* Sc2HfZr3N6 (C2/m, monoclinic): r²SCAN average Bader charge of Sc 1.78 e, average Bader charge of Hf 2.17 e, average Bader charge of Zr 2.01 e, average Bader charge of N -1.96 e
* La2YP3 (I4/mmm, tetragonal): r²SCAN+rVV10 average Bader charge of La 1.70 e, average Bader charge of Y 1.88 e, average Bader charge of P -1.76 e
* Mn3Pd3Au2 (Pmmm): r²SCAN average Bader charge of Mn 0.89 e, average Bader charge of Pd -0.40 e, average Bader charge of Au -0.73 e
* Sc4Ru2PdGa (R-3m, rhombohedral): r²SCAN average Bader charge of Sc 1.52 e, average Bader charge of Ru -1.76 e, average Bader charge of Pd -1.53 e, average Bader charge of Ga -1.03 e